Computed values

CoIn2Pd (Fm-3m) by MACE-MPA-0 (machine-learned potential) → volume of the conventional unit cell 265.2 Å³, number of formula units Z 4
fcc Ir by PET-MAD-S 1.6 (machine-learned potential) → volume of the conventional unit cell 57.18 Å³, number of atoms in the cell 4
O2Zr (Pca21) by rigid-ion Morse (force field) → volume of the conventional unit cell 136.9 Å³, number of formula units Z 4, volume per atom 11.41 Å³
Gd4Pd3PtBi4 (P-43m) by DFT-r2SCAN → volume of the conventional unit cell 305.3 Å³, number of formula units Z 1
AlB2-type HfB2 (P6/mmm) by PET-OMATPES (a learned potential that was trained on r2SCAN), at its own relaxed structure and not DFT's → volume of the conventional unit cell 29.58 Å³, number of formula units Z 1
Ge2O5W (P21/c) by DFT-r2SCAN → volume of the conventional unit cell 409.3 Å³, number of formula units Z 4, volume per atom 12.79 Å³
PbS4SnZn2 (Pmmm) by DFT-PBEsol → volume of the conventional unit cell 163.5 Å³, number of atoms in the cell 8, volume per atom 20.44 Å³
As2AuIn3Te2 (P-4m2) by DFT-r2SCAN → volume of the conventional unit cell 247.2 Å³, number of atoms in the cell 8
Br6SnTl3 (R-3) by r2SCAN+rVV10 → volume of the conventional unit cell (hexagonal axes, 60 atoms) 2125 Å³
InPd6Sb (I4/mmm) by DFT-r2SCAN → volume of the conventional unit cell 261.0 Å³, number of formula units Z 2
La3Au3Sb4 (I-43d) by r2SCAN+rVV10 → volume of the conventional unit cell (40 atoms) 1048 Å³, volume per atom 26.20 Å³
CN2Zr3 (P-3m1) by PET-OMAD-S (machine-learned potential) → volume of the conventional unit cell 72.64 Å³, number of atoms in the cell 6
BaSrSi (F-43m) by MACE-MPA-0+D3(BJ) (machine-learned potential) → volume of the conventional unit cell (Z = 4) 440.2 Å³, volume per atom 36.69 Å³
hexagonal B2Nb by rVV10 → volume of the conventional unit cell 28.14 Å³, number of formula units Z 1
Na2O7W2 (Cmce) by DFT-PBE → volume of the conventional unit cell 1330 Å³, number of atoms in the cell 88
AgHf4In3 (I4/mmm) by DFT-r2SCAN → volume of the conventional unit cell (Z = 2) 331.6 Å³